Simulation summary

Zn7HgSe7Te (P3m1); DFT (PBEsol); cell volume V: 381.8 Å³; number of atoms in the cell: 16
Sc3ZrS4 (scandium zirconium sulfide) (Pm-3m); DFT (r2SCAN); cell volume V: 141.8 Å³; number of atoms in the cell: 8